compound & symmetry & method & result \\
\hline
TlS (thallium monosulfide) & R$\bar{3}$m & r2SCAN+rVV10 & density of states at the Fermi level with spin-orbit coupling 0.07 per eV per atom \\
hexagonal CdBr$_2$(0001) [4H polytype] on trigonal Mg$_4$Ta$_2$O$_9$(0001) & - & r2SCAN+rVV10 & work of separation (WoS) 0.322 J/m2; shortest interfacial contact distance 2.83 Å; interface dipole barrier 0.252 eV \\
NaCe$_3$GeS$_7$ & P6$_3$ & r²SCAN & bulk/shear modulus ratio 1.87; compressional wave velocity 4.90 km s⁻¹; transverse sound velocity 2.74 km s⁻¹; Debye-averaged speed of sound 3.05 km s⁻¹; θ$_{Debye}$ 321 K; minimum phonon thermal conductivity 0.72 W/(m·K) \\
Cr4InGeC2 & P-6m2 & r²SCAN & unscreened free-carrier plasma energy ħω_p 3.24 eV; minimum Drude plasma frequency over polarization directions 1.57 eV; position of the lowest plasmon resonance 13.25 eV; solar-weighted absorptance of an optically thick sample 47 %; visible light transmittance of a 10 nm film 21 %; width of the energy range where the principal components of Re ε differ in sign 0.00 eV \\